Calculated properties

PET-OMat-S (machine-learned potential) run on SnCa6GeO2 in I4/mmm finished: cell volume V = 441.3 Å³, number of atoms in the cell = 20, volume per atom = 22.07 Å³
MS2 run on Hf2SiN in P63/mmc finished: cell volume V = 115.8 Å³, number of atoms in the cell = 8
HSEsol run on Zn5Ag in I4/mcm finished: cell volume V (Z = 4) = 387.8 Å³
MACE-MPA-0 (machine-learned potential) run on Mg5Cd3S4Se4 in P3m1 finished: cell volume V = 421.0 Å³, number of formula units Z = 1, volume per atom = 26.32 Å³
r²SCAN run on CdCrBaH6 in P-6m2 finished: cell volume V (9 atoms) = 107.8 Å³
GGA-PBE run on FePd2LiO4 in C2/m finished: cell volume V = 170.4 Å³, number of atoms in the cell = 16
PET-MAD-S 1.6 (machine-learned potential) run on cubic perovskite calcium tin oxide in Pm-3m finished: cell volume V = 64.89 Å³, number of atoms in the cell = 5
r²SCAN run on TiTl2F6 in P-3m1 finished: cell volume V (Z = 1) = 145.1 Å³, volume per atom = 16.12 Å³